| crystal | space group | case | functional | remark | result |
|---|---|---|---|---|---|
| ScTl5S4 | C2/m | sheet, 1 layer | r2SCAN+rVV10 | - | cleaving energy 0.5 J m-2 |
| Sc2IrCoGa4 | Amm2 | - | r²SCAN | - | mean atomic volume 16 Å^3/atom |
| LaEuTe4 | P4mm | - | r2SCAN+rVV10 | - | principal EFG component V_zz at the La site 0.84 ×10²¹ V/m²; La quadrupolar asymmetry parameter η_Q 0.00; modulus of the lanthanum nuclear quadrupole coupling e²Qq/h 4.18 MHz; highest NQR transition frequency for La 0.896 MHz; principal EFG component V_zz at the Eu site 4.23 ×10²¹ V/m²; Eu quadrupolar asymmetry parameter η_Q 0.00 |
| gamma-Si3N4 | - | - | r²SCAN | - | lattice vibrational free energy at 50 K 114 meV/atom; lattice vibrational free energy at 100 K 114 meV/atom; lattice vibrational free energy at 200 K 112 meV/atom; lattice vibrational free energy at 298 K 107 meV/atom; lattice vibrational free energy at 600 K 64 meV/atom; lattice vibrational free energy at 1000 K -41 meV/atom |
| CaMn2P2 | P-3m1 | uniaxially strained by +0.75% along [0001] | r²SCAN | - | lowest optical phonon frequency at Γ (imaginary shown as negative) 133.7 cm-1 |
| Na2TlAgBr6 | R3 | - | r2SCAN+rVV10 | - | principal EFG component V_zz at the Tl site -0.048 ×10²¹ V/m²; Tl quadrupolar asymmetry parameter η_Q 0.00; principal EFG component V_zz at the Ag site 0.054 ×10²¹ V/m²; Ag quadrupolar asymmetry parameter η_Q 0.00 |
| SrCa2O3 | P-3m1 | substitutional lithium impurity at the calcium site | r2SCAN with HSE06 band edges | further charges may be stable | zero-phonon energy for electron capture at a centre of charge 0 4.01 eV; lattice relaxation energy for electron capture by the 0 charge state 0.99 eV; average phonon energy for electron capture in charge state 0 50 meV; lower bound on the electron–phonon coupling strength (Huang–Rhys S) for electron capture at defect charge 0 20.0; classical electron capture barrier ΔE_b (initial charge 0) 2.29 eV; luminescence band maximum for radiative capture of an electron by the defect with charge 0 3.02 eV |
| Zr on BAs(001) | - | - | r2SCAN with HSE06 band edges | this method failed a lab check: a barrier's change between two contacts on one III–V crystal; this method failed a lab check: a barrier's change between two nitrides or other such compounds on Si or Ge | electron barrier height 1.03 eV; hole barrier height 0.73 eV |
| La8As3PSe4 | R-3m | - | r2SCAN+rVV10 | - | width of the hyperbolic frequency range 0.00 eV; mean imaginary dielectric constant ε₂ due to interband transitions at wavelengths of 800 to 2500 nm 1.0 |
| Ca3Si2Te6 | P-31c | (10-12) surface | r²SCAN | - | E_surf 0.4 J m-2 |
| YPdPt4 | F-43m | - | Eliashberg theory (on r2SCAN's linear response, with PBEsol's spin-orbit correction) | - | electronic heat capacity coefficient calculated with r2SCAN, after any correction for spin-orbit interaction 10.45 mJ/(mol K²); anisotropic Migdal–Eliashberg critical temperature T_c (r²SCAN, SOC-corrected where applicable) 0.4 K; electron-phonon coupling constant 0.45; superconducting transition temperature from isotropic Eliashberg theory 0.3 K; clean-limit London penetration depth (r2SCAN, with any spin-orbit correction) 66 nm; intrinsic coherence length ξ_0 (r²SCAN, SOC-corrected where applicable) 1139 nm |
| Ho2Mo3Si4 | P21/c | - | r²SCAN | - | L* 75; color coordinate a* 0.00; b* value 1; C* (CIELAB color) 1 |
| La2ZnGa | P4/mmm | - | r²SCAN | - | unscreened Drude ħω_p 3.23 eV; minimum unscreened plasma energy over polarizations 2.96 eV; lowest plasmon energy 12.25 eV; −Re(ε)/Im(ε) at a wavelength of 633 nm 0.20; solar-weighted absorptance of an optically thick sample 38 %; T_vis of a 10 nm film 20 % |
| C12H20Cl2N2OPt | P-1 | - | r2SCAN+rVV10 | - | ΔH_f -0.2 eV per atom |
| CaBi2Te4 | R-3m | calculated at 300 K | r2SCAN+rVV10 | - | median speed of the phonons responsible for heat conduction along the easiest heat-flow direction 1.0 km/s; median lifetime of heat-carrying phonons along the direction of highest thermal conductivity 19 ps |
| MnRhCoSi | F-43m | - | LDA | - | orbital moment m_orb of the most strongly magnetic element 0.034 Bohr magnetons |
| FePdSbO6 | P-31c | - | r2SCAN+U | - | mean atoms-in-molecules (AIM) basin volume for Fe 8.0 Å3; mean atoms-in-molecules (AIM) basin volume for Pd 10.7 Å3; mean atoms-in-molecules (AIM) basin volume for Sb 8.9 Å3; mean atoms-in-molecules (AIM) basin volume for O 11.7 Å3 |
| Ti2CrGe2 | P4/mbm | - | r²SCAN | metallic, and in good metals electrons carry most of the heat | bulk-to-shear modulus ratio 1.35; longitudinal acoustic velocity 6.19 km/s; shear sound velocity 3.78 km/s; average sound velocity 4.18 km/s; Debye temp. 498 K; amorphous limit of the lattice thermal conductivity 1.2 W m⁻¹ K⁻¹ |
| calcium ferrite-type SrIn2O4 | - | - | r²SCAN | - | frequency of the highest phonon mode 607 cm-1; ω_LO,max at Γ 607 cm-1; average phonon frequency ⟨ω⟩ 297 cm-1; Debye temperature θ_D from the average phonon frequency 570 K; largest phonon band gap 21 cm-1; vibrational zero-point energy 55.3 meV/atom |
| YP3O9 | P21/m | (10-1) surface, ending in 2 O over 2 O, from the bulk band edges | r²SCAN | - | surface electron affinity χ 2.1 eV |
| CuVO2 | C2/m | - | r2SCAN+U | the magnetic order is undecided | largest atom-resolved magnetic moment 1.52 Bohr magnetons; magnetic polarization J 0.00 T |
| Sr3Pd2Ag4 | C2/m | - | r²SCAN | - | number of 4d electrons per palladium atom in filled states 9.7; centre of gravity of the occupied Pd 4d states with respect to the Fermi energy -2.22 eV; number of 4d electrons per silver atom in filled states 9.9; centre of gravity of the occupied Ag 4d states with respect to the Fermi energy -4.83 eV |
| Sr2EuUO6 | P21/c | - | r²SCAN | - | total magnetic moment per atom 0.0 μ_B/atom |
| rhombohedral Al4C3 | - | substitutional gallium impurity at the aluminum site, 6c site at fractional coordinates (0, 0, 0.29), growth optimized for forming this defect | r2SCAN with HSE06 band edges | - | energy of formation for net charge 0 with the electron chemical potential at the VBM 0.85 eV; energy of formation for net charge -1 with the electron chemical potential at the VBM 3.50 eV |
| Sc4RuPd3 | P4/mmm | - | r²SCAN | - | intrinsic resistivity at 300 K 10 uOhm cm |
| Mn2Fe2OsF15 | R-3c | - | r2SCAN+U | - | shear modulus G 20 GPa; Young's modulus (Y) 45 GPa |
| Rb2BiMoO4(PO4) | Ibca | - | r²SCAN | - | frequency of the highest phonon mode 1120 cm-1; average phonon frequency ⟨ω⟩ 358 cm-1; Debye temperature θ_D from the average phonon frequency 688 K; largest phonon band gap 135 cm-1; vibrational zero-point energy 66.7 meV/atom; specific isochoric heat capacity c_v at T = 298 K 0.386 kJ/(kg K) |
| AlN | P42/mnm | - | r²SCAN | - | second-order elastic constant C11 286 GPa; second-order elastic constant C12 147 GPa; second-order elastic constant C13 128 GPa; second-order elastic constant C33 429 GPa; second-order elastic constant C44 111 GPa; second-order elastic constant C66 140 GPa |
| Cd4ZnSe5 | I-4 | - | LDA | - | direction-averaged hole mass m_h (harmonic mean) 0.133 mₑ |
| La2GeWO8 | I-4 | hole carriers | HSE06 with spin–orbit coupling | - | peak τ-scaled power factor σS²/τ at 300 K 18 ×10¹⁰ W/(m K² s); peak τ-scaled power factor σS²/τ at 600 K 20 ×10¹⁰ W/(m K² s); peak τ-scaled power factor σS²/τ at 900 K 19 ×10¹⁰ W/(m K² s) |
| Ti2Pd2GaBi | I-42d | - | r²SCAN | - | mean atoms-in-molecules (AIM) charge on Ti 1.46 e; mean atoms-in-molecules (AIM) charge on Pd -1.34 e; mean atoms-in-molecules (AIM) charge on Ga 0.06 e; mean atoms-in-molecules (AIM) charge on Bi -0.29 e |
| Pa2NpO7 | R-3m | - | r²SCAN | - | depth of the other spin channel's band edge below the valence band maximum 1.33 eV; width of the fully spin-polarized energy window above the CBM 0.77 eV |